| formula | space group | method | result |
|---|---|---|---|
| Al2GaN2P | Cm, #8 | HSE12s | unit cell volume (Z = 2) 162.1 Å³; volume per atom 13.51 Å³ |
| BeZn2Cu3 | P-3m1 | GGA-PBEsol | unit cell volume (6 atoms) 69.09 Å³ |
| ordered Nb3Al0.5Ga0.5 | Pm-3, #200 | mBEEF | unit cell volume (8 atoms) 135.4 Å³ |
| MgTe | Fm-3m | r2SCAN+D3(BJ)+SOC | unit cell volume 206.0 Å³; number of atoms in the cell 8; volume per atom 25.75 Å³ |
| AsLiSn | P63mc, #186 | r2SCAN+rVV10 | unit cell volume (6 atoms) 153.8 Å³ |
| Cu2ZnSnS4 | I-4 | r²SCAN | unit cell volume 317.0 Å³; number of atoms in the cell 16; volume per atom 19.81 Å³ |
| Be2Hg2STe3 | Pmm2 | vdW-DF2 | unit cell volume 232.0 Å³; number of atoms in the cell 8 |
| ZnHgS2 | P-4m2 | WC | unit cell volume 90.63 Å³; number of formula units Z 1 |
| BeTe2Zn | I-42d, #122 | HSE06 | unit cell volume 406.7 Å³; number of atoms in the cell 16; volume per atom 25.42 Å³ |
| InN3Sc2 | I4/mmm, #139 | r²SCAN | unit cell volume (Z = 2) 142.8 Å³ |
| InGaAl3Sb5 | R3m | PET-OMat-S (machine-learned potential) | unit cell volume (hexagonal axes, 30 atoms) 941.5 Å³ |
| PdSn4 | Ccce, #68 | r2SCAN+D3(BJ)+SOC | unit cell volume 472.4 Å³; number of formula units Z 4; volume per atom 23.62 Å³ |
| AuBa2N | R-3m, #166 | r²SCAN | unit cell volume (hexagonal axes, Z = 3) 339.0 Å³; volume per atom 28.25 Å³ |
| AgB2Ir2Sc | Cmmm, #65 | r²SCAN | unit cell volume (Z = 2) 164.6 Å³ |
| ScZr6Fe2 | C2/m | r²SCAN | unit cell volume (18 atoms) 366.8 Å³ |
| F6K3Zn | P-1, #2 | r2SCAN+D3(BJ) | unit cell volume 160.1 Å³; number of atoms in the cell 10 |